Ag1 Cl4 Sb1 (P-1); PBE+D3(BJ); unit cell volume (6 atoms) 148.4 Å³
Ba1 La2 Mg1 Sr8 (Imm2); DFT (r2SCAN); unit-cell volume 1191 Å³; number of formula units Z 2
Ga1 Mo2 Ti1 (Ama2); DFT (r2SCAN); volume of the unit cell (16 atoms) 244.3 Å³
In2CuGa (P4/mmm); DFT (PBEsol); unit cell volume 76.93 Å³; number of atoms in the cell 4
Al2 O6 Te1 (Pnma); DFT (r2SCAN); cell volume V 376.6 Å³; number of atoms in the cell 36
Cs2 I6 Na1 Sm1 (Fm-3m); r2SCAN+rVV10; volume of the conventional unit cell (Z = 4) 1815 Å³; volume per atom 45.37 Å³
Ga2 O4 Sr1 (P21/c); BLYP; cell volume V (56 atoms) 862.4 Å³; volume per atom 15.40 Å³
Pt1 Sr1 Zn1 (P63/mmc); AM05; volume of the unit cell (Z = 2) 137.5 Å³
Ag1 Al1 Cu2 (I4/mmm); MACE-MPA-0 (machine-learned potential); unit cell volume 112.3 Å³; number of formula units Z 2; volume per atom 14.04 Å³
In1 N1 Sc1 (P4/nmm); DFT (r2SCAN); unit-cell volume (6 atoms) 101.3 Å³; volume per atom 16.89 Å³
delafossite YCuO2 (R-3m); DFT (r2SCAN); cell volume V (hexagonal axes) 183.7 Å³; number of formula units Z 3
C2 In1 Se1 Ti4 (P-6m2); DFT (PBEsol); volume of the conventional unit cell 111.0 Å³; number of formula units Z 1